When Pd3AuZn in C2/c is calculated with r²SCAN, the volume of the unit cell is 304.0 Å³, the number of atoms in the cell is 20 and the volume per atom is 15.20 Å³.